Calculated properties

formula, symmetry, functional, remark, magnetic moment [μB per formula unit]
DySnO, P4/nmm, PBEsol+U, not the ground state, 5.01
Mn5Ge3, Im-3m, LDA, another spin order may be lower, 4.89
CaO2, Pnma, HSE06, -, 0.00
Cs2SnO3, Cmcm, r²SCAN, -, 0.00
MnCuCoNi5, Pmmm, GGA-PBE, another spin order may be lower, 7.10
Sc4GeC2, Cmcm, r²SCAN, -, 0.64
RbKMnCl5, Pmmm, r²SCAN+U, -, 0.00
CsNiMoCl6, P-6m2, r²SCAN+U+rVV10, -, 0.00
LaThC, P3m1, r²SCAN+rVV10, -, 0.00
HgGe6SiSbAs, Imm2, r²SCAN, -, 0.00
HfV6Sn4, R-3m, r²SCAN, -, 0.36
BeSO4, Cc, GGA-PBE, -, 0.00
MnPd2Ag, P4/mmm, r²SCAN, -, 4.6
CoZn3, I4/mmm, r²SCAN, -, 1.0
MnGa2, I4/mmm, LDA, -, 0.93
MnCoSi, P63/mmc, r²SCAN, other calculations of this phase find no net moment, 4.02
cubic Laves phase ScNi2, -, B3LYP, -, 0.00
SrNbWO6, P4mm, r²SCAN, the magnetic order is undecided, 0.00
FePtNi, P3m1, r²SCAN, another spin order may be lower, 4.01
CsZn2InTe4, Ama2, r²SCAN, -, 0.00
Fe3TaSe5, Pm, r²SCAN+rVV10, -, 0.00
LiPtCoF6, Cc, r²SCAN, -, 0.00
PuFe4P12, Im-3, r²SCAN, -, 4.04
LaZn2, P6/mmm, GGA-PBE, -, 0.00
Ag3Sb, P63/mmc, GGA-PBEsol, -, 0.00
Na2ThTeO6, R-3, r²SCAN, -, 0.00
YAl4, Imma, r²SCAN, -, 0.00
Hf3Ti2Sb3, P63/mcm, r²SCAN, -, 0.00
3R-ZrCl2, R3m, vdW-DF-cx, -, 0.00
CdIn2Pb3, Cmmm, r²SCAN, -, 0.00
LiScTiRuO6, P21, HSE06, another spin order may be lower, 2.0
InTcO4(TeO3), P-3, HSE06+D3, -, 0.00